DFT results

When TaZnCd₂In₃ (C2/m) is calculated with r²SCAN+rVV10, the volume of the conventional unit cell (Z = 2) is 299.4 Å³. We ran r2SCAN meta-GGA on Al₅P₂As₃ (Imm2) and found that its volume of the conventional unit cell is 437.4 Å³ and its number of formula units Z is 2. When MgGe₂S₂Se (Immm) is calculated with LAK, the volume of the conventional unit cell is 252.7 Å³, the number of formula units Z is 2 and the volume per atom is 21.06 Å³. When PtPd (Pmmn) is calculated with SCAN+rVV10, the volume of the conventional unit cell (4 atoms) is 58.51 Å³.